## Mg₃CoAl₃Ge₂ (No. 189)
r2SCAN results
reflectance at 450 nm: 64 %
reflectance at 550 nm: 63 %
reflectance at 633 nm: 58 %
reflectance at 650 nm: 58 %

## Na₂AmO₂(BO₃) (No. 63)
r2SCAN results
hole effective mass along b: 2.4 m₀
a-axis hole effective mass: 9.1 m₀

## MnPd₁₅Sb₄ (No. 123)
r2SCAN results
enthalpy of formation: -0.38 eV atom⁻¹

## Sr₂PdAu (No. 11)
r2SCAN results
maximum ρλ over the transport axes: 37.0 ×10⁻¹⁶ Ω m²

## Cs₃LaBr₆ (No. 15)
r2SCAN+rVV10 results
atomic volume: 41.1 Å^3/atom

## NiInHfTe₃ (No. 11)
r2SCAN+rVV10 results
maximum ρλ over the transport axes: 102 ×10⁻¹⁶ Ω m²

## Ba₂Mg₃In₄Al (No. 115)
r2SCAN results
unscreened Drude plasma energy: 4.16 eV
smallest eigenvalue of the unscreened plasma frequency tensor: 2.43 eV
lowest bulk plasmon energy: 10.49 eV
solar energy absorption of an opaque layer: 41 %
T_vis of a 10 nm film: 21 %
hyperbolic window width: 0.00 eV

## Tl deposited on HfO₂
r2SCAN results
remark: a learned potential made the glass
vacuum work function of the separated metal slab: 3.489 eV
unrelaxed work of adhesion: 0.317 J/m²

## Pd₈Ga₂Se (No. 12)
r2SCAN results
atomic volume: 15.3 Å^3/atom

## BaPdZn₂ (No. 63)
r2SCAN results
elastic constant C44: 18.7 GPa
elastic constant C55: 32.5 GPa
elastic constant C66: 16.6 GPa

## Ca5Au2 on β-Ga2O3(-201)
r2SCAN results
interface energy per unit area: -4.86 J/m²

## MgRhGe (No. 62)
r2SCAN results
N_4d(EF) of Rh in states/(eV·Rh atom): 0.48
N_4s(EF) of Ge in states/(eV·Ge atom): 0.047
N_4p(EF) of Ge in states/(eV·Ge atom): 0.46

## Ca₄Au₄AsP₃ (No. 42)
PBEsol results
enthalpy of formation: -0.90 eV atom⁻¹

## Na₂PbS₂ (No. 164)
WC results
enthalpy of formation: -0.93 eV atom⁻¹

## Ba₃Ir(CN)₃ (No. 176), V_Ir
r2SCAN with HSE06 band edges results
no. of unpaired electrons for defect charge +2: 1

## amorphous Co–Fe–P (44 at.% Co, 36 at.% Fe and 20 at.% P)
r2SCAN results
remark: a learned potential made the glass
harmonic cV at 500 K: 0.460 J/g·K
harmonic cV at 600 K: 0.465 J/g·K